DFT results

LiTaNi₂Sb₂ in R3m by PBEsol → density 8.96 g/cm³, states at Fermi level 0.07 per eV per atom
Rb₂NiMnCl₆ in P4/mmm by r²SCAN+U fit to orders, Monte Carlo → Néel temperature by the fit to orders 212 K
Li₂CuSb in F4̄3m, -2% axial strain in the [111] direction by PBEsol → mean electron effective mass 0.48 electron masses
Pb₂Pd₃As in R3̄m, neutral arsenic vacancy, vs. pure elements, 24 atoms/cell by PBE → formation energy 1.68 eV
Li₂Pd₂Sn in R3̄m, wavelength: 633, thickness: 10 by PBE, for the best-conducting or the mean polarisation → energy of the lowest plasmon for the best-conducting or the mean polarisation 12.06 eV
Zn₂P₂Se₆ in P3̄1m by HSE06 → theoretical band gap 1.95 eV
Ba₃V₂O₈ in R3̄m by r2SCAN → density 5.16 g/cm³, energy above competing phases -141 meV/atom, cohesive energy 6.08 eV/atom [experiment: density 5.14 g/cm³ (hexagonal, 298 K)]
Zr2FeH2 in I4/mmm by r2SCAN → density 6.50 g/cm³, energy above competing phases 76 meV/atom, cohesive energy 4.51 eV/atom, states at Fermi level 0.41 per eV per atom
3C-SiC in F-43m, +3% biaxial strain in the (110) plane, other dimensions held by SCAN → hole mass (harmonic mean over directions) 0.471 m_e, energy relative to the unstrained cell 32.08 meV/atom, mean in-plane stress, positive in tension 16.12 GPa [experiment: unstrained SiC (3C, F-43m): hole mass 0.45 m_e]
PtSe₂, two-dimensional structure, under an in-plane biaxial strain of +2% by PBE → energy relative to the unstrained cell 8.930 meV/atom, mean in-plane stress, positive in tension 1.729 N/m
Cs₂CaGeBr₆ in Fm3̄m by r²SCAN+rVV10 → theoretical band gap 3.54 eV
AcIr₂Be₂ in Fddd by PBE → formation energy -0.57 eV per atom
ordered Ba₀.₈₇₅Sr₀.₁₂₅ in P4/mmm by r2SCAN → volume 63.8 Å³ per atom
cristobalite-type BPO₄, substitutional mercury on the boron site, on 1 of 8 sublattice sites by HSE06@PBE → theoretical widest gap near the Fermi level 5.107 eV, theoretical gap between filled and empty levels 1.292 eV, net spin moment of the cell 1 μB, largest spin moment on one atom 0.189 μB
NaReO3 in Pm-3m by PBEsol → net magnetic moment 0.00 μB per atom
PdInGaTe₄ in I4̄ by r²SCAN+rVV10 → lowest optical vibration at Γ 51 cm⁻¹, highest vibration at Γ, with the longitudinal shift 218 cm⁻¹
SbTaBr₈ in P2/m by PBE+D3(BJ) → formation energy -0.93 eV per atom
Ir₂BeSi in P4/mmm by r2SCAN → net magnetic moment 0.00 μB per atom
AgAl₃ in P3̄m1 by AM05 → density of states within about 0.2 eV of the Fermi level 0.330 states/eV per atom, mean Fermi velocity 10.73 10⁵ m/s
ScAlAs₂ in P4̄m2 by PBEsol → volume 25.3 Å³ per atom
Be₂PtS₃ in P4₂/mmc by HSEsol → theoretical least direct gap 2.62 eV, density 5.54 g/cm³, energy above competing phases 24 meV/atom
Cs₂NiAs₂ in Cmcm, temperature: 600, doping: 20 by scattering in proportion to the density of states in r²SCAN → Seebeck coefficient with 10²⁰ electrons per cm³ at 600 K, with scattering in proportion to the density of states -233 μV/K, Seebeck coefficient with 10²⁰ holes per cm³ at 600 K, with scattering in proportion to the density of states 348 μV/K
Rb₂LiAgPo₂ in P4̄m2 by HSE06 → bulk modulus in HSE06 18 GPa, shear modulus in HSE06 10 GPa, Young's modulus in HSE06 25 GPa
TiVMn in P4mm by r2SCAN → net magnetic moment 0.02 μB per atom